With HSE06 with spin–orbit coupling, we obtain for Bi2TeS2 in R3m an electron effective mass of 0.22 m_e.

Calculations on monoclinic ordered CsBr0.4Cl0.6 in C2/m with r2SCAN+rVV10 yield an electron effective mass of 0.43 m_e.

Calculations on cubic PtSnSe in P2_13 with r2SCAN yield an electron effective mass of 1.40 m_e.

Calculations on trigonal RbSrErBr6 in P-31c with r2SCAN+rVV10 yield an electron effective mass of 4.70 m_e.

With r2SCAN+U, we obtain for MgFe2F6 in Pnnm an electron effective mass of 1.10 m_e.

Calculations on LiInAs in P-3m1 with HSE06 yield an electron effective mass of 0.07 m_e.

Calculations on monoclinic Na2Al2Te3S in C2 with r2SCAN+rVV10 yield an electron effective mass of 0.30 m_e.

Calculations on RbBaSrO6Br in R3m with PBEsol yield an electron effective mass of 0.71 m_e.